First-principles data

| Compound | Symmetry | Theory | Result |
|---|---|---|---|
| Sn4GeSe6 | #12 | DFT (PBEsol) | longitudinal speed of sound in a polycrystal 3.516 km/s; transverse speed of sound in a polycrystal 1.864 km/s; elastic Debye temperature 209.7 K |
| SrMg2N2 | P-3m1 | r2SCAN meta-GGA | mean phonon frequency (Sr) 137 cm-1; mean phonon frequency (Mg) 324 cm-1; mean phonon frequency (N) 411 cm-1 |
| Sn2AlGaSr3 | #44 | r2SCAN meta-GGA | calculated band gap 0.00 eV |
| Zr6CN5 | #12 | r2SCAN meta-GGA | elastic constant (C46) 31.2 GPa |
| Ni4ZrSc2Ge2Si2 | #71 | r2SCAN meta-GGA | permittivity at 633 nm (ε1) 3.3; permittivity at 633 nm (ε2) 20 |
| RbNpWO6 | Imma | r2SCAN+U | largest spin moment within a sphere 1.81 μB; best other order less best altermagnet -2.1 meV per magnetic atom |
| Cd3RbCs4F12 | #229 | r2SCAN meta-GGA | field gradient Vzz (Cs) 3.34 ×10²¹ V/m²; field gradient's asymmetry (Cs) 0.00; quadrupole coupling size (Cs) 0.277 MHz; highest NQR line (Cs) 0.059 MHz; field gradient Vzz (Rb) 0.00 ×10²¹ V/m²; field gradient Vzz (Cd) -9.63 ×10²¹ V/m² |
| Ni8Mg | #139 | r2SCAN meta-GGA | states at the Fermi level 1.03 per eV per atom |